We ran r²SCAN+rVV10 on Sr₆Ge₂ON (space group Fm-3m) and found that its absorption of a small sphere in water (400 to 700 nm) is 6.9 μm²/μm³ and its absorption of a small sphere in water (700 to 1350 nm) is 8.2 μm²/μm³. When ordered ZrSb₀.₂₅As₀.₅P₀.₂₅ (space group P-6m2) is calculated with r2SCAN meta-GGA, the absorption of a small sphere in water (400 to 700 nm) is 18 μm²/μm³ and the absorption of a small sphere in water (700 to 1350 nm) is 5.2 μm²/μm³. When intermetallic Rh₂AgSn (space group Fm-3m) is calculated with r2SCAN meta-GGA, the absorption of a small sphere in water (400 to 700 nm) is 19 μm²/μm³ and the absorption of a small sphere in water (700 to 1350 nm) is 5.2 μm²/μm³. When intermetallic Ti₃Pt₂Ga₃ (space group P-62m) is calculated with r2SCAN meta-GGA, the absorption of a small sphere in water (400 to 700 nm) is 14 μm²/μm³ and the absorption of a small sphere in water (700 to 1350 nm) is 3.9 μm²/μm³. We ran r2SCAN meta-GGA on intermetallic Y₂Ni₄Al₃ (space group Cmce) and found that its absorption of a small sphere in water (400 to 700 nm) is 19 μm²/μm³ and its absorption of a small sphere in water (700 to 1350 nm) is 5.6 μm²/μm³. When Ba₄Pd₃Si (barium palladium silicide) (space group Pmm2) is calculated with r2SCAN meta-GGA, the absorption of a small sphere in water (400 to 700 nm) is 18 μm²/μm³ and the absorption of a small sphere in water (700 to 1350 nm) is 7.2 μm²/μm³. We ran r2SCAN meta-GGA on intermetallic Cu₂Al (space group Cmcm) and found that its absorption of a small sphere in water (400 to 700 nm) is 19 μm²/μm³ and its absorption of a small sphere in water (700 to 1350 nm) is 2.8 μm²/μm³. When intermetallic Sr₅AgGa₂ (space group I4/mcm) is calculated with r2SCAN meta-GGA, the absorption of a small sphere in water (400 to 700 nm) is 46 μm²/μm³ and the absorption of a small sphere in water (700 to 1350 nm) is 8.2 μm²/μm³. When CaAg2 (space group P6/mmm) is calculated with r2SCAN meta-GGA, the absorption of a small sphere in water (400 to 700 nm) is 31 μm²/μm³ and the absorption of a small sphere in water (700 to 1350 nm) is 7.2 μm²/μm³. When intermetallic LaSc₂Mg (space group P4mm) is calculated with r2SCAN meta-GGA, the absorption of a small sphere in water (400 to 700 nm) is 22 μm²/μm³ and the absorption of a small sphere in water (700 to 1350 nm) is 4.9 μm²/μm³. When intermetallic BaSr₂Pt (space group Cmcm) is calculated with r²SCAN+rVV10, the absorption of a small sphere in water (400 to 700 nm) is 38 μm²/μm³ and the absorption of a small sphere in water (700 to 1350 nm) is 8.1 μm²/μm³. When Hf2MnRu (space group P4/mmm) is calculated with r2SCAN meta-GGA, the absorption of a small sphere in water (400 to 700 nm) is 13 μm²/μm³ and the absorption of a small sphere in water (700 to 1350 nm) is 6.6 μm²/μm³. We ran r2SCAN meta-GGA on intermetallic Ca₃Mg₂Rh (space group C2/c) and found that its absorption of a small sphere in water (400 to 700 nm) is 32 μm²/μm³ and its absorption of a small sphere in water (700 to 1350 nm) is 6.8 μm²/μm³. We ran r²SCAN+rVV10 on La6P2Se3S (space group C2/m) and found that its absorption of a small sphere in water (400 to 700 nm) is 11 μm²/μm³ and its absorption of a small sphere in water (700 to 1350 nm) is 29 μm²/μm³. When intermetallic MgAu₁₁ (space group Cmmm) is calculated with r2SCAN meta-GGA, the absorption of a small sphere in water (400 to 700 nm) is 31 μm²/μm³ and the absorption of a small sphere in water (700 to 1350 nm) is 1.2 μm²/μm³. When SrAuZn₂Ge (strontium gold zinc germanide) (space group I4mm) is calculated with r2SCAN meta-GGA, the absorption of a small sphere in water (400 to 700 nm) is 13 μm²/μm³ and the absorption of a small sphere in water (700 to 1350 nm) is 8.3 μm²/μm³.